{"formula": "Be2SiC2", "sg": "P-4m2", "xc": "DFT-r2SCAN", "total spin moment [μB per formula unit]": 0.00}
{"formula": "AlF6NaTl2", "sg": "Fm-3m, cubic", "xc": "DFT-HSE06", "total magnetic moment [μB/formula unit]": 0.00}
{"formula": "Lu3ScPb2Te2", "sg": "R3m", "xc": "DFT-r2SCAN", "net magnetic moment [μB per formula unit]": 0.00}
{"formula": "CaPd2Sr", "sg": "Fm-3m, cubic", "xc": "DFT-r2SCAN", "total spin moment [μB/formula unit]": 0.00}
{"formula": "CrCs4Se4", "sg": "I-42m, tetragonal", "xc": "optB88-vdW", "remark": "another spin order may be lower", "net magnetisation [μB per formula unit]": 2.00}
{"formula": "YIrTeS2", "sg": "Pnma", "xc": "DFT-r2SCAN", "magnetic moment [μB/formula unit]": 0.00}
{"formula": "Fe3Pt2", "sg": "P4/mmm, tetragonal", "xc": "DFT-r2SCAN", "net moment [μB/formula unit]": 9.98}
{"formula": "Ni3Pt", "sg": "Cmmm, orthorhombic", "xc": "DFT-r2SCAN", "remark": "doubtful", "magnetic moment [μB/formula unit]": 2.47}
{"formula": "CdHg2STe2", "sg": "Cc, monoclinic", "xc": "r2SCAN+rVV10", "magnetic moment [μB per formula unit]": 0.00}
{"formula": "chromium(II) sulfide", "sg": "P6_3/mmc, hexagonal", "xc": "HSE12s", "remark": "not the ground state", "net magnetic moment [μB/formula unit]": 3.54}
{"formula": "BeSiZr2", "sg": "Amm2, orthorhombic", "xc": "DFT-r2SCAN", "net moment [μB/formula unit]": 0.00}
{"formula": "AgIrO6Pd", "sg": "P-31c, trigonal", "xc": "DFT-r2SCAN", "total magnetic moment [μB/formula unit]": 1.94}